Computed values

Task: estimate the r2SCAN result for Y<sub>4</sub>CuGa (No. 15).
Answer: unit cell volume (24 atoms) 642.2 Å³

Task: estimate the LAK result for CaCu5-type LaCu<sub>5</sub>.
Answer: unit cell volume (Z = 1) 99.44 Å³ and volume per atom 16.57 Å³

Q: What does HSE06 give for ZnNi<sub>2</sub>Ga (No. 123)?
A: The unit cell volume is 47.64 Å³ and the number of formula units Z is 1.

Task: estimate the PBE result for CoNi<sub>2</sub>Al (No. 166).
Answer: cell volume (hexagonal axes) 140.1 Å³ and number of formula units Z 3

Task: estimate the r2SCAN result for AlHO (No. 139).
Answer: conventional cell volume (Z = 8) 222.2 Å³ and volume per atom 9.260 Å³

Q: What does SevenNet-0 (machine-learned potential) give for Ta<sub>2</sub>Ru<sub>4</sub>NiIr (No. 123)?
A: The unit cell volume (8 atoms) is 116.5 Å³.

Q: What does PBEsol give for W3Se4 (P63/m)?
A: The volume of the unit cell (Z = 2) is 276.3 Å³ and the volume per atom is 19.74 Å³.

Task: estimate the PBEsol result for CrCo<sub>2</sub>Ir<sub>2</sub>ZnGa<sub>2</sub> (No. 99).
Answer: unit cell volume 99.38 Å³, number of atoms in the cell 8 and volume per atom 12.42 Å³

Q: What does r2SCAN+rVV10 give for Ca<sub>8</sub>NiCu<sub>2</sub> (No. 12)?
A: The unit-cell volume (Z = 2) is 732.2 Å³.

Task: estimate the r2SCAN result for HoAcO<sub>3</sub> (No. 62).
Answer: volume of the unit cell (Z = 4) 315.8 Å³

Task: estimate the MACE-MPA-0 (machine-learned potential) result for Nb2BiN6 (C2/m) (remark: doubtful: it relaxed to a cell whose proportions differ from the given one's by over 8%).
Answer: volume of the unit cell 251.4 Å³ and number of atoms in the cell 18

Q: What does r2SCAN give for KLiZrF<sub>6</sub> (No. 129)?
A: The volume of the unit cell (Z = 2) is 269.6 Å³ and the volume per atom is 14.98 Å³.